crystal & symmetry & method & result \\
\hline
Sr$_{2}$PtCu$_{3}$Ga$_{4}$ intermetallic & No. 115 & r2SCAN & ΔE$_{hull}$ 56 meV/atom; cohesive energy 3.69 eV atom⁻¹; DOS(E$_{F}$) 0.45 per eV per atom; unrenormalised electronic heat capacity coefficient 10.5 mJ/(mol K²); density 7.35 g/cm³; formation energy per atom including spin-orbit coupling -0.453 eV atom⁻¹ \\
Ca$_{4}$RhCuZn$_{2}$ intermetallic & No. 187 & r2SCAN+rVV10 & ΔE$_{hull}$ 40 meV/atom; cohesive energy 3.02 eV atom⁻¹; DOS(E$_{F}$) 0.62 per eV per atom; unrenormalised electronic heat capacity coefficient 11.76 mJ/(mol K²); density 3.44 g/cm³ \\
Na3Pu2VSe6 & C2/m & r2SCAN & ΔE$_{hull}$ 22 meV/atom; cohesive energy 4.02 eV atom⁻¹; DOS(E$_{F}$) 0.17 per eV per atom; unrenormalised electronic heat capacity coefficient 4.9 mJ/(mol K²); density 6.04 g/cm³; formation energy per atom including spin-orbit coupling -1.559 eV atom⁻¹ \\
Ca2MnRh3As4 & P-4m2 & r2SCAN & ΔE$_{hull}$ 89 meV/atom; cohesive energy 4.32 eV atom⁻¹; DOS(E$_{F}$) 0.60 per eV per atom; unrenormalised electronic heat capacity coefficient 14.0 mJ/(mol K²); density 6.75 g/cm³ \\